Simulation summary

At the r²SCAN with spin–orbit coupling level, holes in Ca2Sb2S5 [P2_1/c, No. 14] shows a S at carrier concentration 1e+18 cm⁻³ and T = 300 K of 498 uV/K, a S at carrier concentration 1e+19 cm⁻³ and T = 300 K of 300 uV/K, a S at carrier concentration 1e+20 cm⁻³ and T = 300 K of 113 uV/K and a S at carrier concentration 1e+21 cm⁻³ and T = 300 K of 37 uV/K.
According to r²SCAN with spin–orbit coupling, holes in Sr5Sb3F [I4/mcm, No. 140] (remark: The undoped crystal's own electrons and holes change the coefficient by 10 μV/K or more up to 10¹⁸ per cm³ at 900 K, and the second set's often at heavier doping and lower temperature too. Those values hang on the gap, and on giving electrons and holes the same relaxation time. r2SCAN usually makes a gap too narrow. HSE06 gives these bands a gap of 0.99 eV) has a S at carrier concentration 1e+18 cm⁻³ and T = 300 K of 376 uV/K, a S at carrier concentration 1e+19 cm⁻³ and T = 300 K of 191 uV/K, a S at carrier concentration 1e+20 cm⁻³ and T = 300 K of 70 uV/K and a S at carrier concentration 1e+21 cm⁻³ and T = 300 K of 26 uV/K.
According to HSE06 with spin–orbit coupling, electrons in Sr2PdF6 [Cmce, No. 64] (remark: The electrons are so heavy that they may hop rather than move in bands, which the calculation assumes) has a S at carrier concentration 1e+18 cm⁻³ and T = 300 K of -823 uV/K, a S at carrier concentration 1e+19 cm⁻³ and T = 300 K of -625 uV/K, a S at carrier concentration 1e+20 cm⁻³ and T = 300 K of -426 uV/K and a S at carrier concentration 1e+21 cm⁻³ and T = 300 K of -223 uV/K.
At the r²SCAN with spin–orbit coupling level, holes in cubic antiperovskite Rb3OBr (remark: The undoped crystal's own electrons and holes change the coefficient by 10 μV/K or more up to 10¹⁸ per cm³ at 600 K and up to 10¹⁹ at 900 K, and the second set's often at heavier doping and lower temperature too. Those values, of which some even have their sign reversed, hang on the gap, and on giving electrons and holes the same relaxation time. r2SCAN usually makes a gap too narrow. HSE06 gives these bands a gap of 1.61 eV) shows a S at carrier concentration 1e+18 cm⁻³ and T = 300 K of 720 uV/K, a S at carrier concentration 1e+19 cm⁻³ and T = 300 K of 522 uV/K, a S at carrier concentration 1e+20 cm⁻³ and T = 300 K of 328 uV/K and a S at carrier concentration 1e+21 cm⁻³ and T = 300 K of 157 uV/K.
According to HSE06 with spin–orbit coupling, electrons in YCuOS [P4/nmm, No. 129] has a S at carrier concentration 1e+18 cm⁻³ and T = 300 K of -366 uV/K, a S at carrier concentration 1e+19 cm⁻³ and T = 300 K of -180 uV/K and a S at carrier concentration 1e+20 cm⁻³ and T = 300 K of -56 uV/K.
At the HSE06 with spin–orbit coupling level, electrons in MgTa2O6 [P321] shows a S at carrier concentration 1e+18 cm⁻³ and T = 300 K of -657 uV/K, a S at carrier concentration 1e+19 cm⁻³ and T = 300 K of -459 uV/K, a S at carrier concentration 1e+20 cm⁻³ and T = 300 K of -260 uV/K and a S at carrier concentration 1e+21 cm⁻³ and T = 300 K of -72 uV/K.
According to r²SCAN with spin–orbit coupling, holes in n = 2 Ruddlesden–Popper Sr3Ti2O7 has a S at carrier concentration 1e+18 cm⁻³ and T = 300 K of 638 uV/K, a S at carrier concentration 1e+19 cm⁻³ and T = 300 K of 441 uV/K, a S at carrier concentration 1e+20 cm⁻³ and T = 300 K of 252 uV/K and a S at carrier concentration 1e+21 cm⁻³ and T = 300 K of 124 uV/K.
At the r²SCAN with spin–orbit coupling level, electrons in SiC (carborundum) [P3m1, No. 156] shows a S at carrier concentration 1e+18 cm⁻³ and T = 300 K of -475 uV/K, a S at carrier concentration 1e+19 cm⁻³ and T = 300 K of -280 uV/K and a S at carrier concentration 1e+21 cm⁻³ and T = 300 K of -24 uV/K.
According to HSE06 with spin–orbit coupling, electrons in Ca4Hf4O11 [Pm, No. 6] has a S at carrier concentration 1e+18 cm⁻³ and T = 300 K of -500 uV/K, a S at carrier concentration 1e+19 cm⁻³ and T = 300 K of -305 uV/K, a S at carrier concentration 1e+20 cm⁻³ and T = 300 K of -130 uV/K and a S at carrier concentration 1e+21 cm⁻³ and T = 300 K of -38 uV/K.
At the HSE06 with spin–orbit coupling level, electrons in AgAl3As2Te2 [P-4m2, No. 115] shows a S at carrier concentration 1e+18 cm⁻³ and T = 300 K of -435 uV/K, a S at carrier concentration 1e+19 cm⁻³ and T = 300 K of -239 uV/K, a S at carrier concentration 1e+20 cm⁻³ and T = 300 K of -66 uV/K and a S at carrier concentration 1e+21 cm⁻³ and T = 300 K of -41 uV/K.
At the r²SCAN with spin–orbit coupling level, electrons in Ba4ZrTi3O12 [I4mm, No. 107] shows a S at carrier concentration 1e+18 cm⁻³ and T = 300 K of -520 uV/K, a S at carrier concentration 1e+19 cm⁻³ and T = 300 K of -324 uV/K, a S at carrier concentration 1e+20 cm⁻³ and T = 300 K of -148 uV/K and a S at carrier concentration 1e+21 cm⁻³ and T = 300 K of -50 uV/K.
According to r²SCAN with spin–orbit coupling, electrons in PtN2 (platinum dinitride) [Pa-3, No. 205] has a S at carrier concentration 1e+18 cm⁻³ and T = 300 K of -620 uV/K, a S at carrier concentration 1e+19 cm⁻³ and T = 300 K of -424 uV/K, a S at carrier concentration 1e+20 cm⁻³ and T = 300 K of -245 uV/K and a S at carrier concentration 1e+21 cm⁻³ and T = 300 K of -145 uV/K.